{"formula": "HgPbSTe", "sg": "R3m, rhombohedral", "xc": "GGA-PBE", "unit cell volume (hexagonal axes) [Å³]": 437.0, "number of formula units Z": 3}
{"formula": "CaPb3F8", "sg": "Pm-3m", "xc": "HSE", "unit cell volume [Å³]": 198.7, "number of formula units Z": 1}
{"formula": "InGa3As4", "sg": "P-4m2", "xc": "GFN1-xTB (tight binding)", "unit cell volume [Å³]": 194.7, "number of formula units Z": 1}
{"formula": "RuCrCN", "sg": "P63mc", "xc": "GGA-PBEsol", "unit cell volume [Å³]": 71.33, "number of formula units Z": 2}
{"formula": "Sr2IrVO6", "sg": "I4/m, tetragonal", "xc": "GGA-PBE", "unit cell volume [Å³]": 240.7, "number of atoms in the cell": 20}
{"formula": "Y3Ni2AuIn3", "sg": "P-62m, hexagonal", "xc": "GGA-PBEsol", "unit cell volume [Å³]": 184.5, "number of formula units Z": 1}
{"formula": "wurtzite AlSb", "xc": "r²SCAN", "unit cell volume [Å³]": 118.2, "number of atoms in the cell": 4}
{"formula": "AgSb2AlTe5", "sg": "P3m1", "xc": "LDA", "unit cell volume (9 atoms) [Å³]": 248.5}
{"formula": "GaAlBi2", "sg": "R3m, rhombohedral", "xc": "GGA-PBEsol", "unit cell volume (hexagonal axes) [Å³]": 382.7, "number of formula units Z": 3}
{"formula": "ZnScIrPt", "sg": "F-43m", "xc": "r²SCAN+rVV10", "unit cell volume [Å³]": 241.9, "number of atoms in the cell": 16, "volume per atom [Å³]": 15.12}
{"formula": "SnGe", "sg": "P6_3/mmc, hexagonal", "xc": "GFN1-xTB (tight binding)", "remark": "doubtful: it relaxed to a cell whose proportions differ from the given one's by over 8%", "unit cell volume [Å³]": 85.37, "number of formula units Z": 2}
{"formula": "LiSr4B3N6", "sg": "Im-3m", "xc": "LDA", "unit cell volume [Å³]": 389.2, "number of atoms in the cell": 28}
{"formula": "CsLu2CuSe4", "sg": "Cmcm", "xc": "r²SCAN", "unit cell volume (Z = 4) [Å³]": 841.9, "volume per atom [Å³]": 26.31}
{"formula": "bcc Cr", "xc": "r²SCAN", "unit cell volume [Å³]": 25.98, "number of atoms in the cell": 2, "volume per atom [Å³]": 12.99}
{"formula": "TiNb5Co6", "sg": "Immm, orthorhombic", "xc": "PET-OMat-S (machine-learned potential)", "unit cell volume (Z = 2) [Å³]": 338.4}
{"formula": "BaAlBTiO6", "sg": "R3, rhombohedral", "xc": "GGA-PBE", "unit cell volume (hexagonal axes, Z = 3) [Å³]": 405.4}
{"formula": "BaAsBr", "sg": "Cc, monoclinic", "xc": "GGA-PBEsol", "unit cell volume (12 atoms) [Å³]": 398.5, "volume per atom [Å³]": 33.21}
{"formula": "Hg4OTe3", "sg": "P3m1, trigonal", "xc": "vdW-DF2", "unit cell volume (8 atoms) [Å³]": 283.7, "volume per atom [Å³]": 35.47}
{"formula": "V4Si2C", "sg": "Pbam, orthorhombic", "xc": "r²SCAN", "unit cell volume (Z = 2) [Å³]": 170.9}
{"formula": "SrLaO2(O2)", "sg": "Cm, monoclinic", "xc": "r²SCAN", "unit cell volume (12 atoms) [Å³]": 199.6}
{"formula": "Ba4Rh2Au2CN", "sg": "I4/mmm", "xc": "WC", "unit cell volume (Z = 2) [Å³]": 492.4}
{"formula": "CaNbNO2", "sg": "I4cm, tetragonal", "xc": "optB88-vdW", "unit cell volume [Å³]": 253.5, "number of formula units Z": 4}
{"formula": "hP16-WB3", "sg": "P6_3/mmc, hexagonal", "xc": "r²SCAN", "unit cell volume [Å³]": 146.4, "number of formula units Z": 4}
{"formula": "Ag3BO3", "sg": "R-3c, rhombohedral", "xc": "SevenNet-0 (machine-learned potential)", "unit cell volume (hexagonal axes) [Å³]": 1224, "number of formula units Z": 12, "volume per atom [Å³]": 14.57}
{"formula": "Tb3NTe3", "sg": "P2_1/c, monoclinic", "xc": "r²SCAN+rVV10", "unit cell volume [Å³]": 789.6, "number of atoms in the cell": 28}
{"formula": "NaTiVTe4", "sg": "P1, triclinic", "xc": "r²SCAN+rVV10", "unit cell volume (Z = 2) [Å³]": 399.4, "volume per atom [Å³]": 28.53}
{"formula": "HoNi2Ge2", "sg": "I4/mmm, tetragonal", "xc": "r²SCAN", "unit cell volume (10 atoms) [Å³]": 157.3}
{"formula": "CoPtB2", "sg": "C2/m, monoclinic", "xc": "r²SCAN", "unit cell volume [Å³]": 149.1, "number of formula units Z": 4}
{"formula": "MnFe2Co3Si6", "sg": "C2/m, monoclinic", "xc": "PET-OMat-S (machine-learned potential)", "unit cell volume [Å³]": 255.7, "number of formula units Z": 2, "volume per atom [Å³]": 10.65}
{"formula": "PtC2N2H8Cl2", "sg": "P-1, triclinic", "xc": "r²SCAN+rVV10", "unit cell volume (Z = 2) [Å³]": 299.7}
{"formula": "HfSeTe", "sg": "P-6m2", "xc": "PBE+D3(BJ)", "unit cell volume [Å³]": 158.4, "number of formula units Z": 2, "volume per atom [Å³]": 26.40}
{"formula": "Rb2KF3", "sg": "Immm", "xc": "r²SCAN", "unit cell volume [Å³]": 254.0, "number of atoms in the cell": 12, "volume per atom [Å³]": 21.17}